{"compound": "C₈H₇N₃O", "space_group": "P2₁/c", "method": "r²SCAN+rVV10", "mean Bader charge on carbon atoms [e]": 0.37, "mean Bader charge on hydrogen atoms [e]": 0.18, "mean Bader charge on oxygen atoms [e]": -1.24, "mean Bader charge on nitrogen atoms [e]": -0.99}
{"compound": "K₂HgUI₆", "space_group": "R3", "method": "r²SCAN+U", "mean Bader charge on potassium atoms [e]": 0.85, "mean Bader charge on mercury atoms [e]": -0.02, "mean Bader charge on uranium atoms [e]": 2.04, "mean Bader charge on iodine atoms [e]": -0.62}
{"compound": "Pd3PtIn4", "space_group": "R-3m", "method": "r²SCAN", "mean Bader charge on palladium atoms [e]": -0.58, "mean Bader charge on platinum atoms [e]": -1.08, "mean Bader charge on indium atoms [e]": 0.70}
{"compound": "Y₄NiGa", "space_group": "P2₁/m", "method": "r²SCAN", "mean Bader charge on yttrium atoms [e]": 1.20, "mean Bader charge on nickel atoms [e]": -2.50, "mean Bader charge on gallium atoms [e]": -2.31}
{"compound": "Rb₂SnI₅", "space_group": "Cm", "method": "r²SCAN+rVV10", "mean Bader charge on rubidium atoms [e]": 0.85, "mean Bader charge on tin atoms [e]": 1.04, "mean Bader charge on iodine atoms [e]": -0.55}
{"compound": "Ni₁₀GaB₃", "space_group": "Fm-3m", "method": "r²SCAN", "mean Bader charge on nickel atoms [e]": 0.04, "mean Bader charge on gallium atoms [e]": 0.53, "mean Bader charge on boron atoms [e]": -0.31}
{"compound": "K₆EuBr₈", "space_group": "Fm-3m", "method": "r²SCAN+rVV10", "mean Bader charge on potassium atoms [e]": 0.84, "mean Bader charge on europium atoms [e]": 1.52, "mean Bader charge on bromine atoms [e]": -0.82}
{"compound": "SrLa₂InN", "space_group": "P4/mmm", "method": "r²SCAN+rVV10", "mean Bader charge on strontium atoms [e]": 1.28, "mean Bader charge on lanthanum atoms [e]": 1.34, "mean Bader charge on indium atoms [e]": -2.09, "mean Bader charge on nitrogen atoms [e]": -1.87}
{"compound": "SrCuRuO₅", "space_group": "C2/c", "method": "r²SCAN+U", "mean Bader charge on strontium atoms [e]": 1.66, "mean Bader charge on copper atoms [e]": 1.18, "mean Bader charge on ruthenium atoms [e]": 2.27, "mean Bader charge on oxygen atoms [e]": -1.02}
{"compound": "CaMg₃₀TiO₃₂", "space_group": "P4/mmm", "method": "r²SCAN+U", "mean Bader charge on calcium atoms [e]": 1.47, "mean Bader charge on magnesium atoms [e]": 1.74, "mean Bader charge on titanium atoms [e]": 1.50, "mean Bader charge on oxygen atoms [e]": -1.73}
{"compound": "Y₃Co₆Ga₂", "space_group": "Im-3m", "method": "r²SCAN", "mean Bader charge on yttrium atoms [e]": 1.45, "mean Bader charge on cobalt atoms [e]": -0.50, "mean Bader charge on gallium atoms [e]": -0.54}
{"compound": "yttrium(II) oxide", "space_group": "P-3m1", "method": "r²SCAN+rVV10", "mean Bader charge on yttrium atoms [e]": 1.84, "mean Bader charge on oxygen atoms [e]": -1.49}
{"compound": "C₁₂H₂₄Cl₂CuMn₂N₄O₈", "space_group": "P-1", "method": "r²SCAN+rVV10", "mean Bader charge on chlorine atoms [e]": -0.75}
{"compound": "SrCaMn₂O₆", "space_group": "I-42m", "method": "r²SCAN+U", "mean Bader charge on strontium atoms [e]": 1.61, "mean Bader charge on calcium atoms [e]": 1.62, "mean Bader charge on manganese atoms [e]": 2.02, "mean Bader charge on oxygen atoms [e]": -1.21}
{"compound": "CsCoUS3", "space_group": "Cmcm", "method": "r²SCAN+rVV10", "mean Bader charge on cesium atoms [e]": 0.81, "mean Bader charge on cobalt atoms [e]": 0.62, "mean Bader charge on uranium atoms [e]": 2.01, "mean Bader charge on sulfur atoms [e]": -1.15}
{"compound": "Mo2Fe21B6", "space_group": "Fm-3m", "method": "r²SCAN", "mean Bader charge on molybdenum atoms [e]": 0.52, "mean Bader charge on iron atoms [e]": 0.20, "mean Bader charge on boron atoms [e]": -0.87}
{"compound": "CsNaBi", "space_group": "P-1", "method": "r²SCAN+rVV10", "mean Bader charge on cesium atoms [e]": 0.65, "mean Bader charge on sodium atoms [e]": 0.78, "mean Bader charge on bismuth atoms [e]": -1.42}
{"compound": "SrSe2O5", "space_group": "P-1", "method": "r²SCAN", "mean Bader charge on strontium atoms [e]": 1.70, "mean Bader charge on selenium atoms [e]": 2.05, "mean Bader charge on oxygen atoms [e]": -1.16}
{"compound": "ScTa₂S₆", "space_group": "C2/m", "method": "r²SCAN+rVV10", "mean Bader charge on scandium atoms [e]": 1.81, "mean Bader charge on tantalum atoms [e]": 2.11, "mean Bader charge on sulfur atoms [e]": -1.00}
{"compound": "CuNiGeS₄", "space_group": "Imma", "method": "r²SCAN", "mean Bader charge on copper atoms [e]": 0.60, "mean Bader charge on nickel atoms [e]": 0.81, "mean Bader charge on germanium atoms [e]": 1.41, "mean Bader charge on sulfur atoms [e]": -0.71}
{"compound": "CuFeIO₆", "space_group": "Pc", "method": "r²SCAN", "mean Bader charge on copper atoms [e]": 1.33, "mean Bader charge on iron atoms [e]": 1.92, "mean Bader charge on iodine atoms [e]": 3.59, "mean Bader charge on oxygen atoms [e]": -1.14}
{"compound": "Ba₃Sc₂O₅Se", "space_group": "P4/mmm", "method": "r²SCAN", "mean Bader charge on barium atoms [e]": 1.49, "mean Bader charge on scandium atoms [e]": 2.03, "mean Bader charge on oxygen atoms [e]": -1.42, "mean Bader charge on selenium atoms [e]": -1.43}
{"compound": "Sr₂Pb₂CuFeO₆", "space_group": "Pnc2", "method": "r²SCAN+U", "mean Bader charge on strontium atoms [e]": 1.61, "mean Bader charge on lead atoms [e]": 1.16, "mean Bader charge on copper atoms [e]": 0.54, "mean Bader charge on iron atoms [e]": 1.88, "mean Bader charge on oxygen atoms [e]": -1.32}
{"compound": "Sr₃Pd₂Ag₇", "space_group": "R-3m", "method": "r²SCAN", "mean Bader charge on strontium atoms [e]": 1.34, "mean Bader charge on palladium atoms [e]": -0.48, "mean Bader charge on silver atoms [e]": -0.44}
{"compound": "Sb₂XeF₁₂", "space_group": "P2₁", "method": "r²SCAN+rVV10", "mean Bader charge on antimony atoms [e]": 3.39, "mean Bader charge on xenon atoms [e]": 1.34, "mean Bader charge on fluorine atoms [e]": -0.68}
{"compound": "Ta₄V₂Ge₃C₃", "space_group": "C2/c", "method": "r²SCAN", "mean Bader charge on tantalum atoms [e]": 1.53, "mean Bader charge on vanadium atoms [e]": 1.25, "mean Bader charge on germanium atoms [e]": -0.92, "mean Bader charge on carbon atoms [e]": -1.95}
{"compound": "TaIr2", "space_group": "Cmmm", "method": "r²SCAN", "mean Bader charge on tantalum atoms [e]": 1.63, "mean Bader charge on iridium atoms [e]": -0.82}
{"compound": "Ta3NiAl2N", "space_group": "Fd-3m", "method": "r²SCAN", "mean Bader charge on tantalum atoms [e]": 0.80, "mean Bader charge on nickel atoms [e]": -2.42, "mean Bader charge on aluminum atoms [e]": 0.94, "mean Bader charge on nitrogen atoms [e]": -1.87}
{"compound": "BaLaAgS3", "space_group": "Pnma", "method": "r²SCAN+rVV10", "mean Bader charge on silver atoms [e]": 0.22, "mean Bader charge on barium atoms [e]": 1.50, "mean Bader charge on lanthanum atoms [e]": 1.89, "mean Bader charge on sulfur atoms [e]": -1.20}
{"compound": "Ni4IrPd", "space_group": "P4/mmm", "method": "r²SCAN", "mean Bader charge on nickel atoms [e]": 0.14, "mean Bader charge on iridium atoms [e]": -0.32, "mean Bader charge on palladium atoms [e]": -0.24}
{"compound": "Ca2Ni4SiP3", "space_group": "P4mm", "method": "r²SCAN", "mean Bader charge on calcium atoms [e]": 1.37, "mean Bader charge on nickel atoms [e]": -0.11, "mean Bader charge on silicon atoms [e]": 0.21, "mean Bader charge on phosphorus atoms [e]": -0.83}
{"compound": "Ba₂PbPuS₅", "space_group": "Cmc2₁", "method": "r²SCAN+rVV10", "mean Bader charge on barium atoms [e]": 1.49, "mean Bader charge on lead atoms [e]": 0.98, "mean Bader charge on plutonium atoms [e]": 1.90, "mean Bader charge on sulfur atoms [e]": -1.17}